First-principles data

[r2SCAN + spin-orbit coupling] YCuMgSe3 (P2_1/m) (remark: The undoped crystal's own electrons and holes change the coefficient by 10 μV/K or more up to 10¹⁸ per cm³ at 900 K, and the second set's often at heavier doping and lower temperature too. Those values hang on the gap, and on giving electrons and holes the same relaxation time. r2SCAN usually makes a gap too narrow): undoped Seebeck coefficient at 600 K in the density-of-states scattering model = -758 uV/K, undoped Seebeck coefficient at 900 K in the density-of-states scattering model = -516 uV/K
[r2SCAN + spin-orbit coupling] Sr2CdAs2 (Cmc2_1) (remark: The undoped crystal's own electrons and holes change the coefficient by 10 μV/K or more up to 10¹⁸ per cm³ at 900 K, and the second set's often at heavier doping and lower temperature too. Those values hang on the gap, and on giving electrons and holes the same relaxation time. r2SCAN usually makes a gap too narrow. HSE06 gives these bands a gap of 1.19 eV): relaxation-time-normalized electrical conductivity of the undoped crystal parallel to the a axis at 600 K = 0.00022 ×10¹⁸ per Ω m s, relaxation-time-normalized electrical conductivity of the undoped crystal parallel to the a axis at 900 K = 0.0099 ×10¹⁸ per Ω m s, undoped conductivity σ along lattice vector b divided by scattering time τ at 600 K = 0.00022 ×10¹⁸ per Ω m s, undoped conductivity σ along lattice vector b divided by scattering time τ at 900 K = 0.0095 ×10¹⁸ per Ω m s, σ_cc/τ at zero doping and T = 600 K = 0.00020 ×10¹⁸ per Ω m s, σ_cc/τ at zero doping and T = 900 K = 0.0090 ×10¹⁸ per Ω m s
[r²SCAN] Ti6PtSb2 (P-62m): electronic density of states N(E_F) with SO coupling = 0.77 per eV per atom
[r2SCAN+U+rVV10] CsTlFeBr4 (P2_1/m): ⟨q_Bader⟩(Cs) = 0.86 e, ⟨q_Bader⟩(Tl) = 0.71 e, ⟨q_Bader⟩(Fe) = 1.17 e, ⟨q_Bader⟩(Br) = -0.68 e
[r2SCAN+rVV10] La2GaBi4 (P-4m2): PDOS(E_F) of lanthanum 5d orbitals per eV per atom of La = 0.28, PDOS(E_F) of lanthanum 4f orbitals per eV per atom of La = 0.068, PDOS(E_F) of gallium 4s orbitals per eV per atom of Ga = 0.078, PDOS(E_F) of gallium 4p orbitals per eV per atom of Ga = 0.15, PDOS(E_F) of bismuth 6s orbitals per eV per atom of Bi = 0.030, PDOS(E_F) of bismuth 6p orbitals per eV per atom of Bi = 0.23
[r²SCAN] NaSrP3O9 (P-1): G = 28.3 GPa, E = 71.9 GPa, Poisson's ratio = 0.27, mass density = 3.13 g cm⁻³, B = 49.6 GPa, universal anisotropy factor A_U = 1.4
[r2SCAN+U] RbCr3O5 (C2/m): effective mass of holes in the b direction = 4.8 mₑ, effective mass of holes at 6° to the c-axis = 4.9 mₑ, hole mass 6° off the bc-plane normal = 9.5 mₑ
[HSE06] Cs4Na2BiSb (P-6m2): calculated band-gap energy = 0.80 eV
[r²SCAN] FrAmF6 (R-3): calculated band-gap energy = 1.81 eV
[r2SCAN+U] ZnNi4O5 (Immm), at 300 K: intragranular κ_lat along the a axis (grain size 100 nm) = 12 W m-1 K-1, b-axis lattice thermal conductivity of a single 100 nm grain = 10 W m-1 K-1, intragrain lattice thermal conductivity along c for a grain size of 100 nm = 8.1 W m-1 K-1
[r2SCAN+rVV10] Rb3HI2 (P-3m1): effective mass of electrons = 0.44 mₑ
[HSE06] C16H10CdN4O4S2 (P-1): calculated direct band gap = 3.69 eV, calculated E_g^SOC = 3.69 eV
[r²SCAN] Ni50B28W22 metallic glass (remark: a learned potential made the glass; this method failed its lab check): total thermal conductivity κ_tot at 100 K = 1.96 W m-1 K-1, total thermal conductivity κ_tot at 150 K = 2.79 W m-1 K-1, total thermal conductivity κ_tot at 200 K = 3.56 W m-1 K-1, total thermal conductivity κ_tot at 250 K = 4.30 W m-1 K-1, total thermal conductivity κ_tot at 400 K = 6.48 W m-1 K-1, total thermal conductivity κ_tot at 500 K = 7.95 W m-1 K-1
[r²SCAN] Th2Cu7Ga3 (P2/m), (001) surface: specific surface energy = 1.36 J/m2
[r²SCAN] Cr3Fe2Si2 (R3m): G = 125 GPa, E = 298 GPa, Poisson's ratio = 0.19, mass density = 6.85 g cm⁻³, B = 161 GPa, universal anisotropy factor A_U = 0.16
[r²SCAN] Mo2Pd8Cu (C2/m): K_0 = 199 GPa
[r2SCAN + spin-orbit coupling] Bi3SeS3 (P2_1/m), n-type carriers (remark: The undoped crystal's own electrons and holes change the coefficient by 10 μV/K or more up to 10²¹ per cm³ at 300 K, up to 10²¹ at 600 K and up to 10²¹ at 900 K, and the second set's often at heavier doping and lower temperature too. Those values, of which some even have their sign reversed, hang on the overlap, and on giving electrons and holes the same relaxation time. r2SCAN can close a real gap. HSE06 gives these bands no gap): Seebeck coefficient α for a doping density of 1e+18/cm³ at 900 K = -12 uV/K, Seebeck coefficient α for a doping density of 1e+19/cm³ at 900 K = -12 uV/K, Seebeck coefficient α for a doping density of 1e+20/cm³ at 900 K = -11 uV/K, Seebeck coefficient α for a doping density of 1e+21/cm³ at 900 K = -6 uV/K
[r²SCAN] TaNiGa (F-43m): frequency of the most intense IR-active phonon = 274 cm-1, integrated molar absorption coefficient of the strongest IR band = 1148 km/mol, total IR intensity = 1246 km/mol, maximum polar-mode LO frequency ω_LO = 305 cm-1
[r²SCAN] Ni6Rh2Zn (C2/m): shortest Ni–Ni distance = 2.47 Å, distance between the nearest nickel and rhodium atoms = 2.51 Å, distance between the nearest nickel and zinc atoms = 2.54 Å
[PBEsol] IrO3 (R-3c): volume = 10.6 Å³ per atom
[r2SCAN+U] V5O9 (P1): magnetic polarization J = 0.57 T
[PBEsol] Co4Pt3Mn2 (C2/m), -3.6% biaxial strain in the (001) plane: magnetic moment per atom = 1.22 μ_B/atom
[r²SCAN] Sc2Hf2BiSb (I4mm): ⟨V_Bader⟩(Sc) = 13.2 Å³, ⟨V_Bader⟩(Hf) = 20.1 Å³, ⟨V_Bader⟩(Bi) = 37.0 Å³, ⟨V_Bader⟩(Sb) = 35.8 Å³
[r2SCAN+rVV10] Sr3La3YTe8 (R-3m): ⟨V_Bader⟩(Sr) = 20.3 Å³, ⟨V_Bader⟩(La) = 24.4 Å³, ⟨V_Bader⟩(Y) = 17.1 Å³, ⟨V_Bader⟩(Te) = 49.5 Å³